Simulation summary

In3PdIr2Mg3 (space group P-62m, no. 189); SevenNet-l3i5 (machine-learned potential); shear modulus (Hill average): 30.24 GPa; Young's modulus (Hill average): 82.93 GPa; elastic constant C11: 175.6 GPa; elastic constant C12: 107.2 GPa; elastic constant C13: 83.27 GPa; elastic constant C33: 111.1 GPa
Ca3Ge2P4 (space group P2_1/c, no. 14); Boltzmann equation in r2SCAN; share of the lattice thermal conductivity that is tunnelling between modes at 300 K by the Boltzmann equation in r2SCAN: 6.97 %; ratio of the lattice thermal conductivity in r2SCAN at 300 K in the best direction to that in the worst: 1.39; lattice thermal conductivity in r2SCAN at 300 K in the worst direction: 3.99 W/(m K); mean width of the phonons, as a share of their frequency, in r2SCAN at 300 K: 1.1 %; mean lattice thermal conductivity at 300 K by the Boltzmann equation in r2SCAN: 4.60 W/(m K)
MoV7 (space group P4/mmm, no. 123); r2SCAN; density: 6.946 g/cm³; mean distance to the nearest neighbour: 2.595 Å; lattice constant a: 3.009 Å; lattice constant c: 11.95 Å; mean distance from the V site to its first shell of neighbours: 2.670 Å
In3Ir2Ca2Ge (space group Cm, no. 8); r2SCAN; plasma frequency: 4.19 eV; rms Fermi velocity: 5.62 ×10⁵ m/s; resistivity times mean free path: 16.3 ×10⁻¹⁶ Ω m²; lowest plasma frequency: 2.92 eV; highest plasma frequency: 4.87 eV; resistivity times mean free path along best axis: 12.0 ×10⁻¹⁶ Ω m²
ordered In0.25Al0.75Sb (space group P-43m, no. 215), Ce_In defect; r2SCAN+rVV10 with HSE06 band edges; unpaired electrons (charge 0): 1
TlH2I4 (space group P1, no. 1); r2SCAN+rVV10; energy above hull: 58 meV/atom; cohesive energy: 2.00 eV/atom; density: 4.70 g/cm³; formation energy with spin-orbit coupling: -0.142 eV/atom
MoHfGe (001) (space group Pnma, no. 62), 8.3 Å film; PBEsol; work function: 4.41 eV
ScMgAl (space group P63/mmc); r2SCAN; colour CIELAB (L*): 79; colour CIELAB (a*): 1; colour CIELAB (b*): -3; colour CIELAB (C*): 3
RhPdSr2N2 (space group Pmmm, no. 47); r2SCAN; nearest neighbours (Rh–N): 1.88 Å; nearest neighbours (Pd–N): 1.94 Å; nearest neighbours (Sr–N): 2.68 Å
PbTlTeBr (space group R3m, no. 160), on the lattice of TlPbTeCl; PBEsol (remark: doubtful); mean electronic relative permittivity: 11.22; long-wavelength refractive index (mean over directions): 3.350
Rb2CdP2Se6 (space group P21/c); r2SCAN+rVV10; band centre from the valence band top (filled shells, Se 4p): -1.99 eV
amorphous 85.7SiO2-14.3B2O3 (mol%); r2SCAN+rVV10 (remark: a learned potential made the glass); density: 2.145 g/cm³; Young's modulus: 52.916 GPa; mean coordination of the cations: 3.745; mean bond length: 1.570 Å; formation energy: -2.860 eV/atom
GaPt9Mg2 (space group P4/mmm, no. 123); OFR2; density of states within about 0.4 eV of the Fermi level: 0.729 states/eV per atom
ordered Ga0.5Al0.5PO4 (space group C2, no. 5); r2SCAN; elastic constant (C44): 47.8 GPa; elastic constant (C55): 46.6 GPa; elastic constant (C66): 20.9 GPa; elastic constant (C15): 0.2 GPa; elastic constant (C25): 1.3 GPa; elastic constant (C35): -1.1 GPa
Li3EuMnN3 (space group R-3); r2SCAN; electron density of states mass: 5.7 m_e; effective density of conduction states at 300 K: 3.4e+20 per cm³; distance to the next conduction band of its spin: 0.02 eV; distance to the conduction bottom of the other spin: 0.10 eV; hole mass: 13 m_e; hole density of states mass: 18 m_e
C3H9Cl2CuNO2 (space group P21/c); r2SCAN+rVV10; density: 1.99 g/cm³